{"formula": "cubic Laves phase LaRh2", "case": "(100) surface plane, terminated by half a plane of La, with 2 Rh beneath", "xc": "DFT-r2SCAN", "tensile surface stress τ averaged over in-plane directions [N/m]": 2.0}
{"formula": "tetragonal BrCa8P5", "sg": "I-4, no. 82", "xc": "DFT-r2SCAN", "calculated V(∂Eg^dir/∂V) [eV]": 1.40, "B [GPa]": 47.5}
{"formula": "NaAg3HfTe4", "sg": "P-43m", "case": "+2.4% uniaxial strain along [001]", "xc": "GLLB-SC", "hole effective mass mh* harmonically averaged over directions [m_0]": 0.548}
{"formula": "orthorhombic F8Np2O", "sg": "Immm, no. 71", "xc": "r2SCAN+rVV10", "absolute value of the spin moment μS at the Np site (SOC included) [μB]": 1.63}